hexagonal Si<sub>3</sub>N<sub>4</sub>(0001) on CoSi<sub>2</sub>(111); r²SCAN+rVV10 (remark: this method missed its lab check); out-of-plane optical permittivity ε<sub>∞</sub>,⊥ of the film: 4.10